RbSrLa(PO4)2 in P6_4 by r2SCAN -> unit-cell volume (Z = 3) 596.7 Å³
BaRhAg2 in R3m by SOGGA11 -> unit-cell volume (hexagonal axes, 12 atoms) 340.2 Å³
MgCo3Zn2 in P3m1 by r2SCAN -> unit-cell volume 1041 Å³, number of atoms in the cell 78
B4SbAs3 in P-43m by PBE -> unit-cell volume 120.4 Å³, number of formula units Z 1, volume per atom 15.05 Å³
BaIn3NbMo11S12 in Pm by r²SCAN+rVV10 -> unit-cell volume (Z = 1) 568.4 Å³, volume per atom 20.30 Å³
Ca2In2I5Cl in Amm2 by r2SCAN -> unit-cell volume (20 atoms) 765.2 Å³, volume per atom 38.26 Å³
Y(IO3)3 in P2_1/c by r2SCAN -> unit-cell volume (Z = 4) 798.7 Å³
Ca2LuF7 in P-1 by r2SCAN -> unit-cell volume (Z = 2) 247.2 Å³